Simulation summary

## V2GaSn2 (#64)
DFT-r2SCAN results
real part of the relative permittivity at 633 nm: 9.7
imaginary part of the relative permittivity at 633 nm: 26

## Cd2Sc3AlO8 (#166)
DFT-r2SCAN results
mass density: 4.909 g/cc
mean nearest-neighbor separation: 2.037 angstrom
length of lattice vector a: 6.336 angstrom
unit-cell parameter c: 15.02 angstrom
Cd-site bond length averaged over the 4 nearest neighbours: 2.186 angstrom

## C11H11NO5 (#2)
DFT-HSE06 results
calculated electronic band gap: 3.77 eV

## Sr5Sb3F (I4/mcm), electrons
r2SCAN + spin-orbit coupling results
remark: The undoped crystal's own electrons and holes change the coefficient by 10 μV/K or more up to 10¹⁸ per cm³ at 900 K, and the second set's often at heavier doping and lower temperature too. Those values hang on the gap, and on giving electrons and holes the same relaxation time. r2SCAN usually makes a gap too narrow. HSE06 gives these bands a gap of 0.99 eV
peak relaxation-time-normalized power factor at 300 K: 9.3 ×10¹⁰ W/(m K² s)
peak relaxation-time-normalized power factor at 600 K: 26 ×10¹⁰ W/(m K² s)
peak relaxation-time-normalized power factor at 900 K: 38 ×10¹⁰ W/(m K² s)